Computed values

Task: estimate the DFT-r2SCAN result for TaRu in R$\bar{3}$m, no. 166.
Answer: cell volume (hexagonal axes, 6 atoms) 97.37 Å³

Q: What does r²SCANh give for Ca7BiGa16Se16S16 in P2?
A: The unit cell volume is 1357 Å³ and the number of atoms in the cell is 56.

Task: estimate the DFT-r2SCAN result for LaPt4GaAl2 in R-3m.
Answer: cell volume V (hexagonal axes, Z = 3) 427.7 Å³

Q: What does DFT-r2SCAN give for Hf$_{4}$PbGe in I422, no. 97?
A: The conventional cell volume is 253.4 Å³, the number of atoms in the cell is 12 and the volume per atom is 21.12 Å³.

Task: estimate the SevenNet-l3i5 (machine-learned potential) result for Co$_{6}$BSnPb in P4$_{2}$/mmc, no. 131.
Answer: cell volume 223.0 Å³ and number of formula units Z 2

Task: estimate the r²SCANh result for NaTl(IO$_{3}$)$_{2}$ in R3, no. 146.
Answer: cell volume (hexagonal axes) 522.9 Å³ and number of atoms in the cell 30

Task: estimate the PET-OMat-S (machine-learned potential) result for Si$_{2}$As$_{2}$O in Cmc2$_{1}$, no. 36.
Answer: unit cell volume 418.0 Å³ and number of atoms in the cell 20

Task: estimate the DFT-PBEsol result for BaVO3 in Pm-3m (remark: doubtful).
Answer: unit cell volume 59.24 Å³ and number of formula units Z 1